Calculated properties

According to HSE06, RhBO3 (space group R-3c) has a total magnetic moment of 0.00 μB/formula unit.

At the r2SCAN level, cubic zinc peroxide shows a total magnetic moment of 0.00 μB/formula unit.

According to r2SCAN, Sc7In3 (space group Cmmm) has a total magnetic moment of 0.00 μB/formula unit.

At the PBEsol level, Ni5Co2Fe5 (space group C2/m) (remark: another spin order may be lower) shows a total magnetic moment of 19.27 μB/formula unit.

At the PBE level, Ni3SeS (space group R3) shows a total magnetic moment of 0.00 μB/formula unit.

At the r²SCAN+rVV10 level, La6Sn3Br2Cl4 (space group P3m1) shows a total magnetic moment of 0.00 μB/formula unit.

At the MS1 level, Cu2Cr4CN (space group Pmm2) (remark: doubtful; another spin order may be lower) shows a total magnetic moment of 4.44 μB/formula unit.

At the r2SCAN level, sodium auride (NaAu) (space group P6_3/mmc) shows a total magnetic moment of 0.00 μB/formula unit.

According to r2SCAN, Ti5S8 (space group C2/m) (remark: the magnetic order is undecided) has a total magnetic moment of 0.00 μB/formula unit.

According to r²SCAN+rVV10, Pt5Sr2O12 (space group P-1) has a total magnetic moment of 0.00 μB/formula unit.

According to HSE06, HfLi2Se2S (space group Immm) has a total magnetic moment of 0.00 μB/formula unit.

At the PBEsol level, hexagonal manganese antimonide shows a total magnetic moment of 3.18 μB/formula unit.

According to PBEsol, NiPt2Fe (space group Pmmm) has a total magnetic moment of 4.08 μB/formula unit.

According to PBE, caesium oxide (Cs2O) (space group Pbcn) has a total magnetic moment of 0.00 μB/formula unit.

At the PBE+D3(BJ) level, AsVSe4 (space group P-6m2) (remark: another spin order may be lower) shows a total magnetic moment of 0.97 μB/formula unit.

At the vdW-DF3-opt2 level, CaNH (space group R3m) shows a total magnetic moment of 0.00 μB/formula unit.